Calculated properties

## CaPt2Al (space group P63/mmc)
r2SCAN results
interband ε2 (3 eV): 7.1
interband ε2 (5 eV): 4.8

## ordered Ge$_{0.25}$Si$_{0.75}$ (space group P$\bar{4}$m2), point defect $\mathrm{Co_{Si}}$ (site 3 of 4), 1 out of 24
r²SCAN+rVV10 results
substitution energy: 1.85 eV

## Sr$_4$Ni$_3$O$_9$ (space group P321)
r²SCAN+U results
electron effective mass: 7.70 m_e

## La$_4$As$_2$SeS (space group Imma)
r²SCAN+rVV10 results
shear modulus: 43.4 GPa
Young's modulus: 109 GPa
Poisson ratio: 0.26
density: 6.04 g/cm³
hydrostatic bulk modulus: 75.9 GPa
universal anisotropy index: 1.4

## La$_2$Pt$_3$Ga$_5$ (space group Ibam)
r2SCAN results
reflectance (450 nm): 45 %
reflectance (550 nm): 46 %
reflectance (633 nm): 48 %
reflectance (650 nm): 50 %

## YRhPO (space group P4/nmm), (100) surface, 11.7 Å film
r2SCAN results
density of states within about 0.2 eV of the Fermi level: 0.213 states/eV per atom

## Rh$_2$VSn (space group I4/mmm)
r2SCAN results
formation energy: -0.49 eV/atom

## Cu2Ag5Au4 (space group P2/m)
r2SCAN results
reflectance (450 nm): 58 %
reflectance (550 nm): 67 %
reflectance (633 nm): 78 %
reflectance (650 nm): 80 %

## V$_5$Al (space group C2/m)
PBEsol results
lowest optical phonon at the zone centre (negative if imaginary): 137.6 cm⁻¹

## InAl$_2$N$_3$ (space group Cmc2$_1$)
LDA results
formation energy: -1.19 eV/atom

## Tl$_2$DyGaI$_6$ (space group R3)
HSE06 results
remark: 4f levels left out
theoretical least direct gap: 3.31 eV
theoretical band gap with spin-orbit coupling: 3.07 eV
theoretical least direct gap with spin-orbit coupling: 3.14 eV

## fluorite-type strontium chloride (space group Fm$\bar{3}$m)
CAM-B3LYP results
theoretical band gap: 9.60 eV
experiment: band gap = 7.5 eV

## tetragonal scheelite bismuth vanadate (space group I4$_1$/a), ε$_{biax}$ = +2% in the (001) plane, all other strains zero
PBEsol results
remark: without LO-TO splitting
highest zone-center phonon: 789 cm-1
experiment: unstrained BiVO4 (C2/c): highest zone-centre phonon = 820 cm⁻¹ (powder, symmetric V-O stretching, Raman-active modes only, Raman spectroscopy)

## SrLaN$_4$ (space group C2)
r2SCAN results
elastic constant (C44): 62.5 GPa
elastic constant (C55): 48.3 GPa
elastic constant (C66): 47.2 GPa
elastic constant (C15): -29.5 GPa
elastic constant (C25): 24.7 GPa
elastic constant (C35): -4.0 GPa

## SnGe$_2$SiTe$_5$S$_3$ (space group P1)
r2SCAN results
energy of mixing from SnGe2SiTe8 and SnGe2SiS8 in the P-4 structure: 15.46 meV/atom

## KPbRhCl$_6$ (space group P$\bar{3}$1c)
r²SCAN+rVV10 results
nearest neighbours (Rh–Cl): 2.35 Å
nearest neighbours (Pb–Cl): 2.90 Å
nearest neighbours (K–Cl): 3.06 Å

## Sr5CaAl2O8F2 (space group Fmm2)
r2SCAN results
gap slope with pressure: 88.8 meV/GPa
theoretical gap slope with log volume: -9.07 eV
hydrostatic bulk modulus: 102 GPa

## Ce$_3$FeInS$_7$ (space group P6$_3$)
r2SCAN results
mean Bader basin volume (Ce): 20.1 Å³
mean Bader basin volume (Fe): 11.1 Å³
mean Bader basin volume (In): 17.2 Å³
mean Bader basin volume (S): 27.0 Å³

## CoF6GaLi (space group P42nm, tetragonal)
r²SCAN+U results
volume: 10.8 Å³/atom

## Y$_2$Ru$_3$Zn (space group R$\bar{3}$m)
r2SCAN results
reflectance (450 nm): 58 %
reflectance (550 nm): 60 %
reflectance (633 nm): 63 %
reflectance (650 nm): 64 %

## KAgTe (space group P$\bar{6}$2m)
r2SCAN results
volume: 28.4 Å³/atom

## ClF2Nd (space group R-3m, rhombohedral)
HSE06 results
remark: 4f levels left out
theoretical band gap: 7.18 eV

## Ba$_2$GeAs$_2$ (space group P2$_1$/c), temp. 600 K
r²SCAN+rVV10 results
frequency below which heat is carried (50%): 33 cm-1
frequency below which heat is carried (90%): 77 cm-1

## Ba$_2$SrIn$_2$ (space group P4/mbm)
r2SCAN results
quadrupole coupling size (Sr): 31.1 MHz
highest NQR line (Sr): 5.17 MHz
field gradient Vzz (In): -10.5 ×10²¹ V/m²
field gradient's asymmetry (In): 0.26
quadrupole coupling size (In): 196 MHz
highest NQR line (In): 32.5 MHz